First-principles data

We ran DFT-r2SCAN on AgAu₆Zn₆ (space group No. 191) and found that its Ag 4d partial density of states at the Fermi level per eV per Ag atom is 0.047, its Au 5d partial density of states at the Fermi level per eV per Au atom is 0.060 and its Zn 3d partial density of states at the Fermi level per eV per Zn atom is 0.007.
When BaHf₂CuAs₄ (space group No. 63) is calculated with DFT-r2SCAN, the Ba 5d partial density of states at the Fermi level per eV per Ba atom is 0.14, the Hf 5d partial density of states at the Fermi level per eV per Hf atom is 0.25, the Cu 3d partial density of states at the Fermi level per eV per Cu atom is 0.26, the As 4s partial density of states at the Fermi level per eV per As atom is 0.007 and the As 4p partial density of states at the Fermi level per eV per As atom is 0.36.
We ran DFT-r2SCAN on Sc₃Pd₂PtGa₃ (space group No. 189) and found that its Sc 3d partial density of states at the Fermi level per eV per Sc atom is 1.03, its Pd 4d partial density of states at the Fermi level per eV per Pd atom is 0.17, its Pt 5d partial density of states at the Fermi level per eV per Pt atom is 0.33, its Ga 4s partial density of states at the Fermi level per eV per Ga atom is 0.021 and its Ga 4p partial density of states at the Fermi level per eV per Ga atom is 0.82.
We ran DFT-r2SCAN on Mg₂Pd₃Au₃ (space group No. 47) and found that its Pd 4d partial density of states at the Fermi level per eV per Pd atom is 0.13 and its Au 5d partial density of states at the Fermi level per eV per Au atom is 0.036.
When Ti6IrAs2 (space group P-62m) is calculated with DFT-r2SCAN, the Ti 3d partial density of states at the Fermi level per eV per Ti atom is 0.86, the Ir 5d partial density of states at the Fermi level per eV per Ir atom is 0.25, the As 4s partial density of states at the Fermi level per eV per As atom is 0.005 and the As 4p partial density of states at the Fermi level per eV per As atom is 0.043.
When Ti₃V₃Au₂ (space group No. 155) is calculated with DFT-r2SCAN, the Ti 3d partial density of states at the Fermi level per eV per Ti atom is 0.47, the V 3d partial density of states at the Fermi level per eV per V atom is 0.63 and the Au 5d partial density of states at the Fermi level per eV per Au atom is 0.072.
When Ca₃Sn (space group No. 194) is calculated with DFT-r2SCAN, the Ca 3d partial density of states at the Fermi level per eV per Ca atom is 0.27, the Sn 5s partial density of states at the Fermi level per eV per Sn atom is 0.002 and the Sn 5p partial density of states at the Fermi level per eV per Sn atom is 0.048.
We ran r2SCAN+rVV10 on AgCuSn2Se4 (space group Fmm2) and found that its Ag 4d partial density of states at the Fermi level per eV per Ag atom is 0.027, its Cu 3d partial density of states at the Fermi level per eV per Cu atom is 0.16, its Sn 5s partial density of states at the Fermi level per eV per Sn atom is 0.12, its Sn 5p partial density of states at the Fermi level per eV per Sn atom is 0.14 and its Se 4p partial density of states at the Fermi level per eV per Se atom is 0.17.
We ran DFT-r2SCAN on Pd₁₂Cu₃In (space group No. 123) and found that its Pd 4d partial density of states at the Fermi level per eV per Pd atom is 1.11, its Cu 3d partial density of states at the Fermi level per eV per Cu atom is 0.19, its In 5s partial density of states at the Fermi level per eV per In atom is 0.15 and its In 5p partial density of states at the Fermi level per eV per In atom is 0.23.
We ran DFT-r2SCAN on Ni4As3Se5 (space group R3) and found that its Ni 3d partial density of states at the Fermi level per eV per Ni atom is 0.58, its As 4s partial density of states at the Fermi level per eV per As atom is 0.064, its As 4p partial density of states at the Fermi level per eV per As atom is 0.24 and its Se 4p partial density of states at the Fermi level per eV per Se atom is 0.27.
When FeNi₁₅Cu₄ (space group No. 123) is calculated with DFT-r2SCAN, the Fe 3d partial density of states at the Fermi level per eV per Fe atom is 0.34, the Ni 3d partial density of states at the Fermi level per eV per Ni atom is 0.76 and the Cu 3d partial density of states at the Fermi level per eV per Cu atom is 0.23.
When SrIn₄ (space group No. 139) is calculated with DFT-r2SCAN, the Sr 4d partial density of states at the Fermi level per eV per Sr atom is 0.14, the In 5s partial density of states at the Fermi level per eV per In atom is 0.035 and the In 5p partial density of states at the Fermi level per eV per In atom is 0.15.